- Ba3Rh4Zn4 (space group I-43m): r2SCAN meta-GGA absorption of a small sphere in water (400 to 700 nm) 19 μm²/μm³, absorption of a small sphere in water (700 to 1350 nm) 3.6 μm²/μm³
- Y3Sc2S7 (space group Cm): r2SCAN meta-GGA absorption of a small sphere in water (400 to 700 nm) 1.8 μm²/μm³, absorption of a small sphere in water (700 to 1350 nm) 9.3 μm²/μm³
- Lu$_{3}$Cu$_{4}$Ge$_{4}$ (space group Immm): r2SCAN meta-GGA absorption of a small sphere in water (400 to 700 nm) 11 μm²/μm³, absorption of a small sphere in water (700 to 1350 nm) 5.3 μm²/μm³
- La$_{4}$CoBiSb (space group Cmcm): r²SCAN+rVV10 absorption of a small sphere in water (400 to 700 nm) 13 μm²/μm³, absorption of a small sphere in water (700 to 1350 nm) 7.2 μm²/μm³